{"compound": "Ruddlesden–Popper Sr₃V₂O₇", "method": "DFT-LDA", "total magnetic moment [μB per formula unit]": 0.00}